Computed values

## yttrium indium telluride (Y<sub>6</sub>InTe<sub>5</sub>) (C2/m)
r2SCAN+rVV10 results
CIELAB lightness L*: 66
a* value: -3
b* (CIELAB color): 12
C*<sub>ab</sub>: 13